First-principles data

1. MoReS2Se2 (space group Cm), sheet, 1L: PBE+D3(BJ) cleavage energy 0.59 J/m2
2. WMoN2 (space group P63/mmc), N_i^0, 32-site supercell: revPBE (remark: doubtful: the average over energy may be far from the value at the Fermi level itself, and can even change the other way) density of states within about 0.4 eV of the Fermi level 0.364 states/eV per atom
3. ZrCoAl5 (space group P4/mmm): DFT (r2SCAN) resistivity at 300 K of a square wire 8 nm wide in r2SCAN 20.9 μΩ cm
4. rocksalt SrSe (space group Fm-3m), -2.4% uniaxial deformation along [110], cell otherwise fixed: r2SCAN+D3(BJ) hole mass (harmonic mean over directions) 0.458 m_e, energy relative to the unstrained cell 5.553 meV/atom, uniaxial stress, positive in tension -2.211 GPa
5. FeIn3O6 (space group P-6m2): r2SCAN with spin-orbit coupling in second variation anisotropy constant K in r2SCAN 0.57 MJ/m³, anisotropy energy per magnetic atom in r2SCAN 0.453 meV, orbital moment of the most magnetic atom in r2SCAN 0.015 μB
6. LiSO3F (space group P63): DFT (r2SCAN) magnetic moment 0.00 μB/atom
7. YPS4 (space group I-4): RPBE calculated band gap 1.56 eV
8. rhombohedral Al4C3(11-20) surface, t_film = 5.0 Å: DFT (PBE) surface ionization energy 4.52 eV
9. Mg6CdZnO8 (space group P4/mmm), P substituting for O (next to 6 Mg), 1 in 16: PBE+D3(BJ) (remark: doubtful: it includes the strain energy of another functional's geometry) substitution energy 8.14 eV
10. Li5Ni3O8 (space group R-3m): r2SCANh formation energy -1.60 eV/atom
11. ZrTi3Ni12 (space group P-3m1): DFT (r2SCAN) density 8.30 g/cm³, energy above competing phases 11 meV/atom, cohesive energy 5.17 eV/atom, states at Fermi level 0.17 per eV per atom
12. rhombohedral perovskite LaAlO3, under an applied pressure of 3 GPa: DFT (PBEsol) (remark: without LO-TO splitting) highest zone-center phonon 773 cm-1